Simulation summary

Calculations on HfCr2SiC4 in P3m1 with WC yield a volume of the conventional unit cell (Z = 1) of 91.73 Å³ and a volume per atom of 11.47 Å³.
With DFT-PBEsol, we obtain for V4ZnInN2 in P-6m2 a volume of the conventional unit cell (Z = 1) of 96.41 Å³ and a volume per atom of 12.05 Å³.
With PET-OMat-S (machine-learned potential), we obtain for WTiAl10 in P312 a volume of the conventional unit cell (Z = 1) of 189.4 Å³ and a volume per atom of 15.78 Å³.
With DFT-r2SCAN, we obtain for NaCl-type americium phosphide a volume of the conventional unit cell (8 atoms) of 193.2 Å³.
With DFT-r2SCAN, we obtain for Cd2Sn2S3Se in R-3m a volume of the conventional unit cell (hexagonal axes) of 553.4 Å³, a number of formula units Z of 3 and a volume per atom of 23.06 Å³.
With revPBE, we obtain for rock-salt europium monoxide a volume of the conventional unit cell (Z = 4) of 133.8 Å³ and a volume per atom of 16.72 Å³.
With DFT-PBE, we obtain for lanthanum orthotellurate in Fm-3m a volume of the conventional unit cell (36 atoms) of 490.7 Å³.
With rev-vdW-DF2, we obtain for CaMgP2Te5Se in P1 a volume of the conventional unit cell of 302.8 Å³ and a number of atoms in the cell of 10.
With DFT-r2SCAN, we obtain for SrZn2Si2 in I4/mmm a volume of the conventional unit cell (10 atoms) of 190.1 Å³.
Calculations on Mg3RuIr2Sn3 in P-62m with DFT-r2SCAN yield a volume of the conventional unit cell (Z = 1) of 160.4 Å³.
Calculations on claudetite II (arsenic trioxide) with r2SCAN+D4 yield a volume of the conventional unit cell of 335.4 Å³ and a number of atoms in the cell of 20.
With DFT-PBE, we obtain for Cs2RbGdI6 in R3 a volume of the conventional unit cell (hexagonal axes, 30 atoms) of 1724 Å³ and a volume per atom of 57.47 Å³.